DFT results

Within HSE06+D3(BJ), AuO (C2/m, #12) is found to have a computed band-gap energy of 0.73 eV. defect chalcopyrite ZnGa₂S₄ was studied in r2SCANh, where its computed band-gap energy equals 3.59 eV. FrNiBr₃ (P6₃/mmc, #194) was studied in hybrid DFT (HSE06), where its computed band-gap energy equals 3.69 eV. Ag₂CrF₆ (P-1, #2) was studied in hybrid DFT (HSE06), where its computed band-gap energy equals 1.45 eV. Within hybrid DFT (HSE06), Na₂Sc₂RhO₆ (C2/m, #12) is found to have a computed band-gap energy of 1.80 eV. Within DFT (r2SCAN), Na3AgF6 (P21/c) is found to have a computed band-gap energy of 1.43 eV. ordered Hg₀.₅Cd₀.₅Cl (R-3m, #166) was studied in hybrid DFT (HSE06), where its computed band-gap energy equals 1.78 eV. Ni3Au2Bi (P-6m2) was studied in hybrid DFT (HSE06), where its computed band-gap energy equals 0.00 eV.